DFT-r2SCAN predicts that O₇Ti₆ in P4₃2₁2 has a unit cell volume (52 atoms) of 583.4 Å³ and a volume per atom of 11.22 Å³.
r2SCAN+D4 predicts that Bi₃Se₄ in R3̄m has a unit cell volume (hexagonal axes, 21 atoms) of 616.6 Å³.
DFT-r2SCAN predicts that ZnWO4 in P-1 has a unit cell volume of 132.4 Å³ and a number of formula units Z of 2.
DFT-PBEsol gives CoPdSn₄ in P4/mmm a unit cell volume of 123.3 Å³ and a number of atoms in the cell of 6.
DFT-PBEsol gives CdTiO3 in Pmc21 a unit cell volume (20 atoms) of 219.4 Å³ and a volume per atom of 10.97 Å³.
rMS-RPBEl gives Heusler Co₂GaMn in Fm3̄m a unit cell volume of 183.0 Å³ and a number of formula units Z of 4.
DFT-PBE predicts that GaNiSiTb in I4₁/amd has a unit cell volume of 554.9 Å³ and a number of formula units Z of 8.
r2SCAN+rVV10 predicts that CLu₂ in R3̄m has a unit cell volume (hexagonal axes) of 182.6 Å³ and a number of atoms in the cell of 9.
DFT-r2SCAN gives Ga₄Hf₂N₁₀NaSc₃ in P3m1 a unit cell volume (20 atoms) of 235.4 Å³.
DFT-r2SCAN gives O₆PuRb₃Y₂ in C2/m a unit cell volume (Z = 2) of 421.2 Å³.
DFT-PBEsol predicts that Al₂As₅In₄Sb in P3m1 has a unit cell volume of 328.7 Å³ and a number of formula units Z of 1.
MACE-MPA-0 (machine-learned potential) predicts that Al₃Co₂Mg in P4/mmm has a unit cell volume (Z = 1) of 83.03 Å³ and a volume per atom of 13.84 Å³.